Compound & Space group & Theory & Result \\
\hline
SnWSe₄ & P3m1 & rVV10 & volume of the conventional unit cell (6 atoms) 147.2 Å³ \\
SnMgTeO₆ & P312 & DFT-PBEsol & volume of the conventional unit cell (Z = 1) 106.5 Å³; volume per atom 11.83 Å³ \\